{"formula": "CsBeCl3", "sg": "C2/m", "xc": "r²SCAN", "unit cell volume (Z = 4) [Å³]": 574.0, "volume per atom [Å³]": 28.70}
{"formula": "CaGa2Al2", "sg": "C2/m, No. 12", "xc": "PBE", "unit cell volume (20 atoms) [Å³]": 421.5}
{"formula": "K2TeI6", "sg": "R-3", "xc": "optB88-vdW", "unit cell volume (hexagonal axes, 27 atoms) [Å³]": 1174, "volume per atom [Å³]": 43.49}
{"formula": "Ta4N3", "sg": "I4/mmm, No. 139", "xc": "PET-OMat-S (machine-learned potential)", "volume of the conventional unit cell [Å³]": 167.8, "number of formula units Z": 2}
{"formula": "niobium monotelluride", "sg": "P6_3/mmc, No. 194", "xc": "PBEsol", "unit cell volume [Å³]": 83.49, "number of atoms in the cell": 4, "volume per atom [Å³]": 20.87}
{"formula": "zinc-blende mercury(II) oxide", "xc": "PBEsol", "unit-cell volume (Z = 4) [Å³]": 141.8}
{"formula": "magnesium tungstate", "sg": "C2/m, No. 12", "xc": "r2SCAN+U", "conventional cell volume [Å³]": 304.6, "number of atoms in the cell": 24}
{"formula": "CrB-type nickel monoboride", "xc": "r²SCAN", "volume of the conventional unit cell [Å³]": 63.20, "number of atoms in the cell": 8}
{"formula": "ZnHf6N3", "sg": "P2_1/m, No. 11", "xc": "r²SCAN", "volume of the conventional unit cell (20 atoms) [Å³]": 304.8, "volume per atom [Å³]": 15.24}
{"formula": "LiPb", "sg": "R-3m", "xc": "r2SCAN+rVV10", "volume of the unit cell (hexagonal axes) [Å³]": 263.3, "number of atoms in the cell": 12}
{"formula": "Al2P2Se5S", "sg": "Cm", "xc": "HSE06+D3(BJ)", "conventional cell volume [Å³]": 474.6, "number of atoms in the cell": 20}
{"formula": "ZrSnSe4", "sg": "Imma", "xc": "PET-OMAD-S (machine-learned potential)", "cell volume [Å³]": 619.8, "number of atoms in the cell": 24}
{"formula": "Zn2Cd2SSeTe2", "sg": "Pmm2, No. 25", "xc": "Stillinger-Weber (force field)", "volume of the unit cell [Å³]": 217.6, "number of formula units Z": 1}
{"formula": "BaMg6Al2", "sg": "P4/mmm, No. 123", "xc": "OFR2", "unit cell volume [Å³]": 220.5, "number of formula units Z": 1}
{"formula": "ordered In0.5Ga0.5Sb", "sg": "P3m1, No. 156", "xc": "PET-OMat-S (machine-learned potential)", "unit-cell volume (4 atoms) [Å³]": 133.5}
{"formula": "C15H14Br2O4", "sg": "P-1, No. 2", "xc": "r2SCAN+rVV10", "volume of the conventional unit cell [Å³]": 712.6, "number of atoms in the cell": 70}